Computed values

According to HSE06, CaCu2P4O14 (space group P-1) has a theoretical least direct gap of 2.24 eV and a theoretical band gap with spin-orbit coupling of 2.16 eV.
At the r²SCAN level, the barium iridium gold germanide Ba2IrAuGe (space group P4/nmm) shows an elastic constant (C11) of 89.8 GPa, an elastic constant (C12) of 36.5 GPa, an elastic constant (C13) of 23.1 GPa, an elastic constant (C33) of 31.0 GPa, an elastic constant (C44) of 3.3 GPa and an elastic constant (C66) of 44.9 GPa.
At the r²SCAN level, Co21B6Sb2 (space group Fm-3m) shows a permittivity at 633 nm (ε2) of 21.
According to r²SCAN+rVV10, Zn2(O2)F4 (space group C2/m) has a bulk modulus of 34 GPa.
According to r²SCAN, YAg(CO3)2 (space group C2/c) has an electron mass (at 16° from [101]) of 0.64 m_e, an electron mass (along b) of 0.91 m_e and an electron mass (at 2° from [10−1]) of 1.1 m_e.
At the r²SCAN level, Li4CoH4 (space group I4/m) shows a shear modulus of 36 GPa and a Young's modulus of 85 GPa.
At the HSE06 level, Sn2Cd2P3Sb (space group C2) shows a theoretical band gap of 0.8 eV.
According to LDA, SrClI (space group C2/m) (remark: doubtful: it includes the strain energy of another functional's geometry) has a formation energy of -2.4 eV/atom.
At the r²SCAN level, the (101) surface of V2Ir2Ge7Si2 (space group Imm2) (remark: may be polar) shows a surface energy of 1.4 J/m2.
At the r²SCAN level, the Sr-La-Ru compound SrLa2Ru (space group R3m) shows an absorption of a small sphere in water (400 to 700 nm) of 18 μm²/μm³ and an absorption of a small sphere in water (700 to 1350 nm) of 6.1 μm²/μm³.
At the r²SCAN level, the calcium bismuth aluminum oxide CaBi2Al2O7 (space group R32) shows a shear modulus of 27.0 GPa, a Young's modulus of 71.3 GPa, a Poisson ratio of 0.32, a density of 5.54 g/cm³, a hydrostatic bulk modulus of 63.8 GPa and a universal anisotropy index of 0.91.
At the r²SCAN level, LaHfFe2 (space group P2/m) shows a largest atomic moment of 2.58 μB and a size of the spin polarisation at Fermi level of 4 %.